We ran r2SCAN+rVV10 on a film of CuAl₂(211) on cubic ZnS(100) (remark: this method failed a lab check: work of separation) and found that its ideal work of separation (W_sep) is 0.953 J/m^2. We ran DFT-PBEsol on the neutral N vacancy (V_{N}) (3-fold site) in Hf₃N₂O₃ in Cmc2₁ (32-atom simulation cell) and found that its calculated widest band gap in the vicinity of the Fermi level is 1.592 eV and its calculated energy separation between the highest filled and lowest empty states is 0.000 eV. When MgTaCo₄ in F4̄3m is calculated with DFT (r2SCAN), the N(E_F) is 0.99 per eV per atom. We ran r2SCAN+rVV10 on La₄CuTe₃ in P2/c and found that its calculated VBM–CBM gap is 0.0 eV.